Computed values

When magnesium incorporated on the samarium sublattice in Sm(SeO3)Cl in Pnma, No. 62 is calculated with r²SCAN with HSE06 band edges (remark: further charges may be stable), the zero phonon line (electron capture at charge 0) is 4.56 eV, the relaxation energy (electron capture at charge 0) is 1.52 eV, the mean phonon energy (electron capture at charge 0) is 30 meV, the lower bound on the Huang Rhys factor (electron capture at charge 0) is 51.1, the classical barrier to nonradiative capture (electron capture at charge 0) is 1.51 eV and the emission peak if radiative (electron capture at charge 0) is 3.04 eV.

When YbFe4Al8 in I4/mmm, No. 139 is calculated with DFT (r2SCAN), the permittivity at 633 nm (ε1) is 1.2 and the permittivity at 633 nm (ε2) is 15.